crystal & symmetry & method & cell volume V (40 atoms) [Å³] \\
\hline
monoclinic ordered Mg$_{0.5}$Zn$_{0.5}$Ge$_{0.5}$Si$_{0.5}$O$_3$ & Cc & PBEsol & 446.2 \\